First-principles data

compound  space group  functional  unit-cell volume (hexagonal axes) [Å³]  number of atoms in the cell  volume per atom [Å³]
C3H12GaN  No. 160  HSE06+D3(BJ)  464.2  51  9.102